r2SCAN meta-GGA predicts that cubic MgIrCuAl [F-43m, No. 216] has a hull distance of 94 meV atom⁻¹, an E_coh of 4.57 eV atom⁻¹, a density of states at the Fermi level of 0.33 per eV per atom, a band value of the electronic specific heat coefficient of 3.08 mJ/(mol K²), a crystallographic density D_x of 9.17 g cm⁻³ and a ΔE_f with SOC of -0.475 eV atom⁻¹.

r2SCAN meta-GGA gives monoclinic MgAg3Ga [P2_1/c, No. 14] a hull distance of 26 meV atom⁻¹, an E_coh of 2.71 eV atom⁻¹, a density of states at the Fermi level of 0.27 per eV per atom, a band value of the electronic specific heat coefficient of 3.20 mJ/(mol K²) and a crystallographic density D_x of 8.02 g cm⁻³.

r2SCAN meta-GGA predicts that Sr2AuGa3Sn4 [P-4m2] has a hull distance of 84 meV atom⁻¹, an E_coh of 3.25 eV atom⁻¹, a density of states at the Fermi level of 0.26 per eV per atom, a band value of the electronic specific heat coefficient of 6.1 mJ/(mol K²), a crystallographic density D_x of 6.75 g cm⁻³ and a ΔE_f with SOC of -0.395 eV atom⁻¹.

PBEsol+DMFT predicts that tetragonal Ti2Co3Ni2Al3 [P4mm, No. 99] has an electronic heat capacity coefficient of 31.37 mJ/(mol K²).

PBEsol+DMFT gives hexagonal MoNiP [P-62m, No. 189] an electronic heat capacity coefficient of 7.107 mJ/(mol K²).

r2SCAN meta-GGA gives orthorhombic La3Ni4In4 [Immm, No. 71] a hull distance of 72 meV atom⁻¹, an E_coh of 4.06 eV atom⁻¹, a density of states at the Fermi level of 0.55 per eV per atom, a band value of the electronic specific heat coefficient of 14.2 mJ/(mol K²) and a crystallographic density D_x of 7.88 g cm⁻³.

PBEsol+DMFT gives cubic TiMn2Sb [Fm-3m, No. 225] an electronic heat capacity coefficient of 14.716 mJ/(mol K²).

r2SCAN meta-GGA predicts that amorphous Al14Mo58Nb12Ti16 alloy (remark: a learned potential made the glass; some cells are partly ordered) has a density of states at the Fermi level of 0.79 per eV per atom and a bare electronic specific heat coefficient of 2.3 ×10⁻⁴ k_B/K per atom.

r2SCAN meta-GGA predicts that tetragonal BaFe2As2 [I4/mmm, No. 139] has a constant-volume heat capacity (Cv, 50 K) of 43.5 J/(mol K), a constant-volume heat capacity (Cv, 100 K) of 83.5 J/(mol K), a constant-volume heat capacity (Cv, 200 K) of 111.0 J/(mol K), a constant-volume heat capacity (Cv, 298 K) of 118.0 J/(mol K), a constant-volume heat capacity (Cv, 600 K) of 123.0 J/(mol K) and a constant-volume heat capacity (Cv, 1000 K) of 124.0 J/(mol K).

r2SCAN+rVV10 gives rhombohedral La5Y3Te8 [R-3m, No. 166] a hull distance of 14 meV atom⁻¹, an E_coh of 5.12 eV atom⁻¹, a density of states at the Fermi level of 0.63 per eV per atom, a band value of the electronic specific heat coefficient of 23.7 mJ/(mol K²), a crystallographic density D_x of 6.45 g cm⁻³ and a ΔE_f with SOC of -1.721 eV atom⁻¹.

PET-OMAD-S (machine-learned potential) gives Ta4As3P5 [P1] an average linear thermal expansion coefficient at room temperature of 6.187 ppm/°C, a macroscopic Grüneisen parameter at room temperature of 1.217, a C_p at room temperature of 270.5 J/(mol K) and a S at 298.15 K of 316.4 J/(mol K).

r2SCAN+rVV10 predicts that a-Ta2O5-Ga2O3-BaO (24.6 mol% BaO and 16.7 mol% Ga2O3, balance Ta2O5) (remark: a learned potential made the glass) has a vibrational entropy at room temperature of 2.57 k_B per atom and a zero-point energy per atom of 69.4 meV atom⁻¹.